Calculated properties

Q: What does r2SCAN+U give for CrGaO6V2 (R3, rhombohedral)?
A: The theoretical non-polar reference's band gap is 0.76 eV.